{"compound": "BaFe3NiP12", "space_group": "No. 148", "system": "start: HSE06", "method": "G0W0@HSE06 with spin-orbit coupling", "G₀W₀ margin of the topological class [eV]": 0.29, "E_inv (G0W0, negative for inverted bands) [eV]": 0.29}